Computed values

Y2HfIr4Si3 [P-4m2]; r2SCAN meta-GGA; volume of the conventional unit cell: 176.0 Å³; number of atoms in the cell: 10
Rb2TlFeO4 [#82]; r2SCAN meta-GGA (remark: not the ground state); volume of the conventional unit cell: 296.7 Å³; number of formula units Z: 2
lithium tetrachlorogallate [#12]; PBE+D3(BJ); volume of the conventional unit cell: 252.1 Å³; number of atoms in the cell: 12; volume per atom: 21.01 Å³
KLaTi2O6 [#123]; SevenNet-l3i5 (machine-learned potential); volume of the conventional unit cell: 122.2 Å³; number of atoms in the cell: 10
TlTaF6 [#166]; SevenNet-0 (machine-learned potential); volume of the conventional unit cell (hexagonal axes, 24 atoms): 443.8 Å³
La2IrO6 [#14]; r2SCAN meta-GGA; volume of the conventional unit cell: 264.1 Å³; number of atoms in the cell: 18
PbMg2I6 [#162]; r2SCAN+rVV10; volume of the conventional unit cell (9 atoms): 337.1 Å³; volume per atom: 37.46 Å³
2H-carborundum; PBE+D3; volume of the conventional unit cell: 41.61 Å³; number of formula units Z: 2
lead diselenide [#140]; SevenNet-l3i5 (machine-learned potential); volume of the conventional unit cell: 335.1 Å³; number of formula units Z: 4
vacancy-ordered double perovskite cesium hexaiodoplatinate(IV); HSE06 hybrid DFT; volume of the conventional unit cell (Z = 4): 1601 Å³
Ru2RhAl3 [#65]; GGA-PBEsol; volume of the conventional unit cell (12 atoms): 157.7 Å³; volume per atom: 13.14 Å³
Sc2SeP [#160]; GGA-PBEsol; volume of the conventional unit cell (hexagonal axes): 229.1 Å³; number of formula units Z: 3
AgCeCu2 [P63/mmc]; MACE-MPA-0 (machine-learned potential); volume of the conventional unit cell: 155.1 Å³; number of atoms in the cell: 8
copper indium disulfide [#160]; PBE+D3; volume of the conventional unit cell (hexagonal axes): 236.3 Å³; number of atoms in the cell: 12
Mg2HgZnSe4 [Cm]; GGA-PBEsol; volume of the conventional unit cell (16 atoms): 413.6 Å³; volume per atom: 25.85 Å³
MgPb2S3 [#156]; GGA-PBEsol; volume of the conventional unit cell: 353.9 Å³; number of formula units Z: 2
Y4Sc2C3S3 [C2/c]; r2SCAN meta-GGA; volume of the conventional unit cell: 861.6 Å³; number of atoms in the cell: 48
CsRbHfF6 [#156]; GGA-PBEsol; volume of the conventional unit cell (Z = 1): 165.1 Å³
PdAuCu2In8 [#139]; r2SCAN meta-GGA; volume of the conventional unit cell (24 atoms): 521.6 Å³
niobium diphosphide [#71]; PET-OMat-S (machine-learned potential); volume of the conventional unit cell (12 atoms): 196.9 Å³
Ba2ZrSnO6 [#225]; optB86b-vdW; volume of the conventional unit cell (Z = 4): 580.7 Å³; volume per atom: 14.52 Å³
germanium(IV) oxide [#137]; PBE+D3(BJ); volume of the conventional unit cell: 70.91 Å³; number of atoms in the cell: 6; volume per atom: 11.82 Å³
Sn3GeO8 [#65]; PET-OMAD-S (machine-learned potential); volume of the conventional unit cell: 275.0 Å³; number of atoms in the cell: 24
Sc2TiTc3 [#164]; GGA-PBEsol; volume of the conventional unit cell (Z = 1): 94.14 Å³; volume per atom: 15.69 Å³
Na2CrMoS4 [#166]; r2SCAN meta-GGA; volume of the conventional unit cell (hexagonal axes, Z = 3): 448.3 Å³; volume per atom: 18.68 Å³
Fr3Ra2SbBr4 [#166]; r2SCAN+rVV10; volume of the conventional unit cell (hexagonal axes): 1442 Å³; number of atoms in the cell: 30
CsAg2Cl3 [Immm]; M06-SX; volume of the conventional unit cell (Z = 2): 345.1 Å³
AsO2 [Pnma]; r2SCAN meta-GGA; volume of the conventional unit cell (Z = 8): 334.8 Å³
RbH3Te [Pnnm]; r2SCAN meta-GGA; volume of the conventional unit cell (Z = 4): 432.0 Å³
MgZnSi2Sb2As2 [#5]; GGA-PBEsol; volume of the conventional unit cell: 403.5 Å³; number of formula units Z: 2; volume per atom: 25.22 Å³
Ca3V17O20 [R-3m]; r2SCAN+U; volume of the conventional unit cell (hexagonal axes): 1261 Å³; number of atoms in the cell: 120
gamagarite (Ba2FeV2O8(OH)); r2SCAN+U; volume of the conventional unit cell: 411.6 Å³; number of formula units Z: 2